PbN3Cl [P2_1/m, #11] | SevenNet-l3i5 (machine-learned potential) (remark: doubtful: it relaxed to a cell whose proportions differ from the given one's by over 8%) | unit cell volume (10 atoms) 183.8 Å³
AlNb2 [I4/mmm, #139] | DFT-PBEsol | unit cell volume (Z = 2) 102.2 Å³